1L-BiOI on a Pt3Sn(111) electrode by r²SCAN+rVV10 => ideal work of separation (unrelaxed) 0.369 J m⁻², out-of-plane spacing between the 2D layer and the electrode 3.464 Å, contact work function 5.191 eV, sheet-induced vacuum level shift -0.382 eV
1L-SnSe on an Al(111) electrode by r²SCAN+rVV10 => ideal work of separation (unrelaxed) 0.608 J m⁻², out-of-plane spacing between the 2D layer and the electrode 2.951 Å, contact work function 4.120 eV, sheet-induced vacuum level shift -0.072 eV
1L-α-In2Se3 (octahedral In down) on a MoSi2(110) electrode by r²SCAN+rVV10 => ideal work of separation (unrelaxed) 1.16 J m⁻², out-of-plane spacing between the 2D layer and the electrode 2.51 Å, contact work function 4.16 eV
1L-h-BN on a TiSe2 electrode by r²SCAN+rVV10 => ideal work of separation (unrelaxed) 0.265 J m⁻², out-of-plane spacing between the 2D layer and the electrode 3.435 Å, contact work function 5.481 eV, sheet-induced vacuum level shift -0.166 eV
1L-GaTe on a Rh(111) electrode by r²SCAN+rVV10 => ideal work of separation (unrelaxed) 1.465 J m⁻², out-of-plane spacing between the 2D layer and the electrode 2.357 Å, contact work function 5.266 eV, sheet-induced vacuum level shift -0.871 eV
1L-MoSe2 on a Tl(0001) electrode by r²SCAN+rVV10 => ideal work of separation (unrelaxed) 0.476 J m⁻², out-of-plane spacing between the 2D layer and the electrode 3.17 Å, contact work function 3.52 eV, sheet-induced vacuum level shift 0.642 eV
monolayer Bi2Se3 on Os(0001) by r²SCAN+rVV10 (remark: the sheet didn't stay whole) => ideal work of separation (unrelaxed) 3.68 J m⁻², out-of-plane spacing between the 2D layer and the electrode 2.18 Å, contact work function 5.49 eV, sheet-induced vacuum level shift -0.274 eV
1L-PtSe2 on a Pt(110) electrode by r²SCAN+rVV10 => ideal work of separation (unrelaxed) 1.77 J m⁻², out-of-plane spacing between the 2D layer and the electrode 2.17 Å, contact work function 5.39 eV, sheet-induced vacuum level shift -0.294 eV
1L-Bi2Se3 on a Cu(100) electrode by r²SCAN+rVV10 (remark: the sheet didn't stay whole) => ideal work of separation (unrelaxed) 1.78 J m⁻², out-of-plane spacing between the 2D layer and the electrode 2.05 Å, contact work function 4.64 eV
1L-Bi2Te3 on a Mg(0001) electrode by r²SCAN+rVV10 => ideal work of separation (unrelaxed) 0.633 J m⁻², out-of-plane spacing between the 2D layer and the electrode 2.62 Å, contact work function 3.86 eV, sheet-induced vacuum level shift 0.417 eV
1L-arsenene on a TaS2 electrode by r²SCAN+rVV10 => ideal work of separation (unrelaxed) 0.281 J m⁻², out-of-plane spacing between the 2D layer and the electrode 3.29 Å, contact work function 6.11 eV, sheet-induced vacuum level shift -0.600 eV
1L-PtS2 on a Mo(100) electrode by r²SCAN+rVV10 (remark: the sheet didn't stay whole) => ideal work of separation (unrelaxed) 3.94 J m⁻², out-of-plane spacing between the 2D layer and the electrode 1.88 Å, contact work function 3.92 eV, sheet-induced vacuum level shift 1.63 eV
1L-GaSe on a ZrN(100) electrode by r²SCAN+rVV10 (remark: the sheet didn't stay whole) => ideal work of separation (unrelaxed) 1.22 J m⁻², out-of-plane spacing between the 2D layer and the electrode 2.89 Å, contact work function 2.20 eV, sheet-induced vacuum level shift 1.66 eV
monolayer InSe on Sb(0001) by r²SCAN+rVV10 => ideal work of separation (unrelaxed) 0.224 J m⁻², out-of-plane spacing between the 2D layer and the electrode 3.38 Å, contact work function 4.51 eV, sheet-induced vacuum level shift 0.0437 eV
1L-WS2 on a Mo(110) electrode by r²SCAN+rVV10 => ideal work of separation (unrelaxed) 1.61 J m⁻², out-of-plane spacing between the 2D layer and the electrode 2.38 Å, contact work function 4.70 eV, sheet-induced vacuum level shift -0.172 eV
1L-Sb2Te3 on a Sn(100) electrode by r²SCAN+rVV10 => ideal work of separation (unrelaxed) 0.440 J m⁻², out-of-plane spacing between the 2D layer and the electrode 3.178 Å, contact work function 4.212 eV, sheet-induced vacuum level shift 0.155 eV
1L-ZrS2 on a Rh(100) electrode by r²SCAN+rVV10 => ideal work of separation (unrelaxed) 2.259 J m⁻², out-of-plane spacing between the 2D layer and the electrode 1.882 Å, contact work function 5.212 eV, sheet-induced vacuum level shift 0.056 eV
monolayer WS2 on Rh(110) by r²SCAN+rVV10 => ideal work of separation (unrelaxed) 1.81 J m⁻², out-of-plane spacing between the 2D layer and the electrode 2.15 Å, contact work function 4.47 eV
monolayer PdSe2 on NbS2 by r²SCAN+rVV10 => ideal work of separation (unrelaxed) 0.332 J m⁻², out-of-plane spacing between the 2D layer and the electrode 2.972 Å, contact work function 6.286 eV, sheet-induced vacuum level shift -0.746 eV
1L-arsenene on a Ta2Se electrode by r²SCAN+rVV10 => ideal work of separation (unrelaxed) 0.311 J m⁻², out-of-plane spacing between the 2D layer and the electrode 3.328 Å, contact work function 3.779 eV, sheet-induced vacuum level shift 0.269 eV
1L-BiOCl on a Ti(10-11) electrode by r²SCAN+rVV10 (remark: the sheet didn't stay whole) => ideal work of separation (unrelaxed) 4.485 J m⁻², out-of-plane spacing between the 2D layer and the electrode 1.769 Å, contact work function 4.313 eV, sheet-induced vacuum level shift 1.039 eV
1L-SnS2 on a W(111) electrode by r²SCAN+rVV10 (remark: the sheet didn't stay whole) => ideal work of separation (unrelaxed) 7.55 J m⁻², out-of-plane spacing between the 2D layer and the electrode 1.20 Å, contact work function 4.24 eV, sheet-induced vacuum level shift 1.69 eV
1L-phosphorene on a V(100) electrode by r²SCAN+rVV10 (remark: the sheet didn't stay whole) => ideal work of separation (unrelaxed) 7.12 J m⁻², out-of-plane spacing between the 2D layer and the electrode 1.35 Å, contact work function 3.80 eV, sheet-induced vacuum level shift 1.11 eV
monolayer antimonene on Mg(10-10) by r²SCAN+rVV10 (remark: the sheet didn't stay whole) => ideal work of separation (unrelaxed) 1.063 J m⁻², out-of-plane spacing between the 2D layer and the electrode 2.298 Å, contact work function 3.754 eV
1L-α-In2Se3 (tetrahedral In down) on a CuZn(110) electrode by r²SCAN+rVV10 => ideal work of separation (unrelaxed) 0.460 J m⁻², out-of-plane spacing between the 2D layer and the electrode 2.724 Å, contact work function 4.866 eV, sheet-induced vacuum level shift 0.766 eV
1L-ZrSe3 on a VS2 electrode by r²SCAN+rVV10 => ideal work of separation (unrelaxed) 0.315 J m⁻², out-of-plane spacing between the 2D layer and the electrode 3.296 Å, contact work function 5.669 eV, sheet-induced vacuum level shift -0.171 eV
1L-GaTe on a Sc(0001) electrode by r²SCAN+rVV10 (remark: the sheet didn't stay whole) => ideal work of separation (unrelaxed) 2.864 J m⁻², out-of-plane spacing between the 2D layer and the electrode 2.316 Å, contact work function 3.518 eV, sheet-induced vacuum level shift 0.911 eV
1L-ZrSe3 on a Mg(0001) electrode by r²SCAN+rVV10 (remark: the sheet didn't stay whole) => ideal work of separation (unrelaxed) 1.28 J m⁻², out-of-plane spacing between the 2D layer and the electrode 2.51 Å, contact work function 3.86 eV, sheet-induced vacuum level shift 1.03 eV
1L-WS2 on an AuAl2(111) electrode by r²SCAN+rVV10 => ideal work of separation (unrelaxed) 0.554 J m⁻², out-of-plane spacing between the 2D layer and the electrode 2.51 Å, contact work function 4.41 eV
1L-ZrSe2 on an Al(100) electrode by r²SCAN+rVV10 => ideal work of separation (unrelaxed) 0.498 J m⁻², out-of-plane spacing between the 2D layer and the electrode 2.804 Å, contact work function 4.406 eV, sheet-induced vacuum level shift 0.692 eV
1L-MoSSe (Se side down) on a Zr(0001) electrode by r²SCAN+rVV10 (remark: the sheet didn't stay whole) => ideal work of separation (unrelaxed) 2.26 J m⁻², out-of-plane spacing between the 2D layer and the electrode 2.04 Å, contact work function 4.37 eV, sheet-induced vacuum level shift 0.626 eV
monolayer α-In2Se3 (tetrahedral In down) on Cu(111) by r²SCAN+rVV10 => ideal work of separation (unrelaxed) 0.646 J m⁻², out-of-plane spacing between the 2D layer and the electrode 2.466 Å, contact work function 5.064 eV, sheet-induced vacuum level shift 0.571 eV